First-principles data

1. AgFe2Cl6 (space group C2, #5): r²SCAN+U+rVV10 magnetic moment per formula unit 1.00 μB
2. Lu3Al3Ti2O12 (space group Ia-3d, #230): r2SCAN (remark: the magnetic order is undecided) magnetic moment per formula unit 0.50 μB
3. ZrS3 (space group P21/m): r2SCAN magnetic moment per formula unit 0.00 μB
4. wurtzite-derived Mg2PN3: r²SCAN+rVV10 magnetic moment per formula unit 0.00 μB